Computed values

Compound; Theory; VBO (Zn3P2 − GaN) [eV]; CBO (Zn3P2 − GaN) [eV]
tetragonal Zn3P2 (100)/cubic GaN (110) heterojunction; r2SCAN+rVV10 with HSE06 band edges; 1.95; 0.12